First-principles data

We ran DFT-r2SCAN on AgGaO8Se2 (C2/m, monoclinic) ([001] axis strained uniaxially by +2.4%) and found that its energy relative to the unstrained cell is 0.684 meV/atom and its uniaxial stress, positive in tension is 1.037 GPa.
When Cd2Pb4SSe4Te (C2, monoclinic) ((100) plane strained biaxially by +1.6%, remaining dimensions unchanged) is calculated with DFT-PBEsol, the energy relative to the unstrained cell is 4.516 meV/atom and the mean in-plane stress, positive in tension is 1.716 GPa.
We ran GFN1-xTB (tight binding) on Al4As2InP3 (Imm2, orthorhombic) ((001) in-plane biaxial strain of -2.4%) and found that its energy relative to the unstrained cell is 7.479 meV/atom and its mean in-plane stress, positive in tension is -2.316 GPa.
When AlAsHNa (P63mc, hexagonal) (ε = +2% along [11-20], all other strain components zero) is calculated with MS-B86bl, the energy relative to the unstrained cell is 2.052 meV/atom and the uniaxial stress, positive in tension is 1.843 GPa.
When Sn3MgO4 (Amm2) (+1.5% shear strain between [010] and [100]) is calculated with rVV10, the energy relative to the unstrained cell is 1.015 meV/atom and the shear stress is 1.171 GPa.
We ran EAM (force field) on Mo6Ta2TiZr (Amm2, orthorhombic) ((001) in-plane biaxial strain of -0.5%) and found that its energy relative to the unstrained cell is 0.984 meV/atom and its mean in-plane stress, positive in tension is -1.904 GPa.
We ran DFT-r2SCAN on Hg4Mg3Se2Te5 (R3m, rhombohedral) ([0001] axis strained uniaxially by -0.8%) and found that its energy relative to the unstrained cell is 0.347 meV/atom and its uniaxial stress, positive in tension is -0.418 GPa.
When BeZnSeTe (Pmm2) (+1.5% uniaxial strain along [001], other dimensions held) is calculated with DFT-r2SCAN, the energy relative to the unstrained cell is 1.445 meV/atom and the uniaxial stress, positive in tension is 1.438 GPa.
We ran PET-OMAD-S (machine-learned potential) on zinc blende BeSe (F-43m, cubic) (strained +1.12% in shear between [001] and [110]) and found that its energy relative to the unstrained cell is 0.422 meV/atom and its shear stress is 0.719 GPa.
When BiS4Sb3Te2 (Cm, monoclinic) ([010] axis strained uniaxially by -1%) is calculated with r²SCAN+D3(BJ), the energy relative to the unstrained cell is 0.614 meV/atom and the uniaxial stress, positive in tension is -0.738 GPa.
When Ag3Ba2LiY2 (I4mm, tetragonal) (ε = -1.5% along [001], all other strain components zero) is calculated with MACE-MPA-0 (machine-learned potential), the energy relative to the unstrained cell is 1.163 meV/atom and the uniaxial stress, positive in tension is -0.864 GPa.
We ran DFT-r2SCAN on paraelectric Al2BaO4 ((0001) in-plane biaxial strain of -1.2%) and found that its energy relative to the unstrained cell is 3.017 meV/atom and its mean in-plane stress, positive in tension is -2.427 GPa.
We ran DFT-r2SCAN on In4AlAs5 (Cm) (-1.5% biaxial strain in the (100) plane) and found that its energy relative to the unstrained cell is 4.633 meV/atom and its mean in-plane stress, positive in tension is -1.821 GPa.
When AsNbPTa (Pc, monoclinic) ((010) in-plane biaxial strain of +1%) is calculated with DFT-r2SCAN, the energy relative to the unstrained cell is 4.371 meV/atom and the mean in-plane stress, positive in tension is 4.082 GPa.
When AsB4Mo10P (I422, tetragonal) ([100] axis strained uniaxially by -2%) is calculated with PET-OMAD-S (machine-learned potential), the energy relative to the unstrained cell is 4.723 meV/atom and the uniaxial stress, positive in tension is -6.089 GPa.
We ran MACE-MPA-0 (machine-learned potential) on BaMn2Sn2 (I4/mmm) (+2.25% shear strain between [100] and [001]) and found that its energy relative to the unstrained cell is 0.678 meV/atom and its shear stress is 0.346 GPa.
We ran MACE-MPA-0 (machine-learned potential) on AgC2Li (P-6m2, hexagonal) ((0001) in-plane biaxial strain of -1.5%) and found that its energy relative to the unstrained cell is 2.964 meV/atom and its mean in-plane stress, positive in tension is -1.757 GPa.
We ran optB88-vdW on Se3TeW2 (P3m1, trigonal) ((0001) plane strained biaxially by +3%, remaining dimensions unchanged) and found that its energy relative to the unstrained cell is 24.34 meV/atom and its mean in-plane stress, positive in tension is 5.367 GPa.
When CdLi2SSe2SiTe (Cm, monoclinic) ((001) plane strained biaxially by +2.4%, remaining dimensions unchanged) is calculated with DFT-PBEsol, the energy relative to the unstrained cell is 7.376 meV/atom and the mean in-plane stress, positive in tension is 1.963 GPa.
We ran DFT-r2SCAN on Mg3Nb6O11 (P-3m1, trigonal) ((10-10) in-plane biaxial strain of -0.75%) and found that its energy relative to the unstrained cell is 1.688 meV/atom and its mean in-plane stress, positive in tension is -2.795 GPa.
When UFe3B2 (P6/mmm) (+4.5% biaxial strain in the (0001) plane, other dimensions held) is calculated with CHGNet 0.3.0 (machine-learned potential), the energy relative to the unstrained cell is 55.34 meV/atom and the mean in-plane stress, positive in tension is 15.94 GPa.
When Cd2Pb2SSe3 (Pm, monoclinic) (strained +3.6% in shear between [001] and [010]) is calculated with DFT-PBEsol, the energy relative to the unstrained cell is 2.342 meV/atom and the shear stress is 0.846 GPa.
When MoPt4Si6W (Pm, monoclinic) ((001) plane strained biaxially by -3%, remaining dimensions unchanged) is calculated with PET-OMAD-S (machine-learned potential), the energy relative to the unstrained cell is 43.09 meV/atom and the mean in-plane stress, positive in tension is -17.00 GPa.
We ran MN15 on CaSn2S3 (I4/mmm) (+1.5% uniaxial strain along [100]) and found that its energy relative to the unstrained cell is 1.455 meV/atom and its uniaxial stress, positive in tension is 1.043 GPa.